{"compound": "SrCa2V2O8", "space_group": "R-3", "method": "DFT (r2SCAN)", "mean electron effective mass [electron masses]": 6.00}
{"compound": "RbHoMgBr6", "space_group": "P-31c, trigonal", "method": "r2SCAN+rVV10", "mean electron effective mass [electron masses]": 2.30}
{"compound": "CsAgAlF6", "space_group": "Pnma, orthorhombic", "method": "DFT (r2SCAN)", "mean electron effective mass [electron masses]": 3.90}
{"compound": "Cd4HgS4Te", "space_group": "Cm, monoclinic", "method": "DFT (r2SCAN)", "mean electron effective mass [electron masses]": 0.10}